Simulation summary

NiPdY<sub>3</sub> (C2/m) by r2SCAN => volume of the conventional unit cell 475.0 Å³, number of atoms in the cell 20, volume per atom 23.75 Å³
barium tungstate (BaWO<sub>4</sub>) (Cmcm) by r2SCAN => volume of the unit cell 339.6 Å³, number of atoms in the cell 24
Be<sub>2</sub>Ru (P-62m) by r2SCAN => unit cell volume 85.50 Å³, number of formula units Z 3, volume per atom 9.500 Å³
perovskite lanthanum lutetium oxide by SCAN (remark: doubtful: the cell isn't fully relaxed) => unit cell volume (Z = 4) 290.8 Å³
Li2BeTiO4 (I-4) by r2SCAN => cell volume 155.5 Å³, number of atoms in the cell 16
SeTi<sub>3</sub> (Cmcm) by HSE06 => unit cell volume 256.8 Å³, number of atoms in the cell 16
IrMn<sub>4</sub>Ta (F-43m) by r2SCAN => volume of the unit cell 325.4 Å³, number of formula units Z 4
HfN<sub>2</sub>Zr (C2/m) by PBEsol => cell volume (24 atoms) 288.8 Å³